First-principles data

Crystal  Symmetry  Case  Theory  Remark  Defect formation energy with EF halfway between the VBM and CBM [eV]
monoclinic Cu2HgIn2S5  Cm, No. 8  Hg vacancy, defect formation energy minimized over growth conditions  r2SCAN with HSE06 band edges  further charges may be stable  0.83
monoclinic AgGeSiP3  Cm, No. 8  Sr dopant on an Ag site, defect formation energy minimized over growth conditions  r2SCAN with HSE06 band edges  further charges may be stable  2.56
orthorhombic SrLaAgSe2S  Cmcm, No. 63  Se-on-S antisite defect, defect formation energy minimized over growth conditions  r2SCAN+rVV10 with HSE06 band edges  -  -0.01
rhombohedral ordered MgBr0.5Cl1.5  R-3m, No. 166  Li dopant on a Mg site, 3a position (0, 0, 0), optimal growth conditions for forming this defect  r2SCAN+rVV10 with HSE06 band edges  further charges may be stable  0.29
In3AsSe6  P-1  interstitial In, in the growth that favours it most  r2SCAN+rVV10 with HSE06 band edges  further charges may be stable  1.49
zinc-blende CdSe  F-43m, No. 216  Cd-on-Se antisite defect, defect formation energy minimized over growth conditions  r2SCAN+rVV10 with HSE06 band edges  -  1.34
Mg6ZrO8  Fm-3m  Dy on Zr's site, in the growth that favours it most  r2SCAN with HSE06 band edges  further charges may be stable; The perfect crystal gains by a distortion that a defect or a carrier set off in another calculation, so it is probably unstable at 0 K, and these numbers are for the undistorted form  1.61
triclinic PbC12N4H10Br2  P-1, No. 2  Br vacancy, in equilibrium with the host's decomposition products  r2SCAN+rVV10 with HSE06 band edges  further charges may be stable  -0.04